- SbO2 (C2/m): PBEsol+D3(BJ) (remark: doubtful: it includes the strain energy of another functional's geometry) formation enthalpy -1.03 eV/atom; vs experimental value: SbO2 (phase not stated): formation enthalpy -447.99 kJ/mol, or -1.5477 eV/atom (298 K)
- W2BiSmO9 (Pnma, orthorhombic): BLYP formation enthalpy -2.46 eV/atom
- CeIr2Si (I41/amd): DFT-r2SCAN formation enthalpy -1.09 eV/atom
- Fe4CdLa3O12 (Pm, monoclinic): r²SCAN+U formation enthalpy -2.46 eV/atom
- SnZnHf4 (P4/nmm, tetragonal), 2 + 2 superlattice: DFT-PBEsol formation enthalpy -0.21 eV/atom
- strontium zinc oxide (R-3m, rhombohedral): r²SCAN+D4 (remark: doubtful: it includes the strain energy of another functional's geometry) formation enthalpy -2.22 eV/atom
- CuC3H6S3I (P-1, triclinic): r²SCAN+rVV10 formation enthalpy -0.09 eV/atom
- Ir2PdAl3 (P4/mmm): DFT-r2SCAN formation enthalpy -0.99 eV/atom
- Pt4La2AsP3 (P-4m2, tetragonal): DFT-r2SCAN formation enthalpy -1.09 eV/atom
- palladium diarsenide (Pa-3, cubic): DFT-r2SCAN formation enthalpy -0.35 eV/atom
- ordered Hf0.5Zr0.5S2 (P-3m1, trigonal): RPA@r²SCAN formation enthalpy -1.82 eV/atom
- InLaSeTe (R3m, rhombohedral): DFT-r2SCAN formation enthalpy -1.40 eV/atom
- Ta2Hf2C3 (C2/m, monoclinic): SCAN+rVV10 (remark: doubtful: it includes the strain energy of another functional's geometry) formation enthalpy -0.87 eV/atom
- Y2CaS4 (Pnma, orthorhombic): r²SCAN+rVV10 formation enthalpy -2.45 eV/atom
- Hg2In4Sn2SeS11 (C2/m): r²SCAN+rVV10 formation enthalpy -0.58 eV/atom
- ordered Cd0.2Zn0.8Te (R3m, rhombohedral): DFT-PBEsol formation enthalpy -0.38 eV/atom
- C12H17N3O3 (P-1, triclinic): r²SCAN+rVV10 formation enthalpy -0.20 eV/atom
- Ni2PbGeO6 (R3, rhombohedral): r²SCAN+U formation enthalpy -1.36 eV/atom
- MgCuAgGa (F-43m): DFT-r2SCAN formation enthalpy -0.09 eV/atom
- Pb4Rb3CsBr12 (Pm, monoclinic): DFT-PBEsol formation enthalpy -1.40 eV/atom
- Ta2CuLaO7Br (P4/mmm, tetragonal): r²SCAN+U formation enthalpy -2.84 eV/atom
- AgRh3La2Sb4 (P-4m2, tetragonal): DFT-r2SCAN formation enthalpy -0.85 eV/atom
- Au3In (Pm-3m): PET-OMAD-S (machine-learned potential) formation enthalpy -0.10 eV/atom
- Sn4GaCu3La2 (P-4m2, tetragonal): DFT-r2SCAN formation enthalpy -0.48 eV/atom
- BaCaMg (P4/nmm): DFT-r2SCAN formation enthalpy 0.00 eV/atom
- Lu(CO3)(OH) (P2_12_12_1, orthorhombic): DFT-r2SCAN formation enthalpy -2.29 eV/atom
- AlMg2Ca (Cmcm, orthorhombic): DFT-r2SCAN formation enthalpy -0.14 eV/atom
- AgKHF6 (P1, triclinic): DFT-r2SCAN formation enthalpy -1.63 eV/atom
- IrBa4S6 (R-3c, rhombohedral): DFT-r2SCAN formation enthalpy -1.82 eV/atom
- Ga6AlSb7 (R3m): DFT-r2SCAN formation enthalpy -0.24 eV/atom
- IrLa2O4 (C2/m, monoclinic): DFT-r2SCAN formation enthalpy -2.41 eV/atom
- Sn2CdZnSb4 (I-4, tetragonal): DFT-r2SCAN formation enthalpy -0.09 eV/atom